{"formula": "B2 PdSc", "xc": "DFT (r2SCAN)", "strongest Raman line efficiency [×10⁻⁹ per cm per sr]": 0, "total Raman efficiency [×10⁻⁹ per cm per sr]": 0}